Calculated properties

Formula & Space group & Functional & Unit cell volume (8 atoms) [Å³] \\
\hline
boron nitride & Fmm2, no. 42 & rev-vdW-DF2 & 71.95 \\